Computed values

AlB3N3Sb (P-6m2), on the lattice of AlB3N3As by r²SCAN+rVV10 -> average nearest-neighbour interatomic distance 1.821 angstrom, ⟨d⟩ from the Sb site to its 3 NNs 1.821 angstrom
C6H14N4O6 (P21/c), +4.5% biaxial strain in the (100) plane, other dimensions held by HSE06+D3 -> average nearest-neighbour interatomic distance 1.098 angstrom, shortest C–neighbor distance in the first coordination shell 1.088 angstrom, longest C–neighbour distance in the first coordination sphere 1.342 angstrom